trigonal cesium copper sulfide CsCu3S2 (No. 164), T/K = 300
functional: r²SCAN+rVV10
cubic forces at classical thermal displacements percent of harmonic: 24
four phonon percent of heat carrying phonons scattering: 15
tunnelling percent of conductivity: 10

FeVSe2 (P-4m2), at 600 K
functional: r²SCAN+rVV10
remark: metallic, and in good metals electrons carry most of the heat; the lattice part leaves out scattering by electrons, so may be too high
lattice thermal conductivity: 4.6 W/(m K)
isotopically pure lattice thermal conductivity: 4.6 W/(m K)
lattice thermal conductivity in 100 nm grains: 3.3 W/(m K)
lattice thermal diffusivity: 2.3 mm²/s
isochoric heat capacity: 1.96 MJ/(m³ K)
heat capacity weighted anharmonic linewidth percent of frequency: 2.6